DFT results

BaSrInAsO6 [F-43m]; MACE-MPA-0 (machine-learned potential); longitudinal speed of sound in a polycrystal: 6.212 km/s; transverse speed of sound in a polycrystal: 3.580 km/s; elastic Debye temperature: 500.3 K
CoMgO2 [P4/mmm, No. 123]; DFT (PBEsol) (remark: not the ground state); longitudinal speed of sound in a polycrystal: 7.059 km/s; transverse speed of sound in a polycrystal: 3.747 km/s; elastic Debye temperature: 598.5 K